Calculated properties

Pb5Ge3O11 [P3]
functional: HSE06+D3
cell length a: 10.170 Å
cell length c: 10.610 Å
experiment: a = 10.19, c = 10.624 Å (ferroelectric, trigonal P3)

cubic SnSrO3, +1.5% biaxial strain in the (111) plane
functional: HSE06
cell length a: 4.087 Å
mass density: 6.190 g/cm³
mean nearest-neighbour (NN) spacing: 2.208 Å
minimum first-shell distance around Sr: 2.865 Å
maximum first-shell bond length around strontium: 2.914 Å
strain component in the direction normal to (111): -1.034 %
experiment: unstrained SnSrO3 (perovskite, Pnma): density 6.434 g/cm³ (from unit-cell volume)